Calculated properties

Boltzmann equation in r²SCAN+U gives Mg14FeVO16 (Pmmm) a mean width of the phonons, as a share of their frequency, at 300 K by the Boltzmann equation in r2SCAN+U of 1.57 %.